Within DFT-r2SCAN, hexagonal SrNb3O6 (space group P-62m, no. 189) is found to have a minimum plasma frequency over polarization directions of 0.10 eV, a fraction of incident solar radiation absorbed by a flat surface of 79 %, a LSPR quality factor −ε′/ε″ (λ = 633 nm) of 0.00 and a R(633 nm) of 20 %.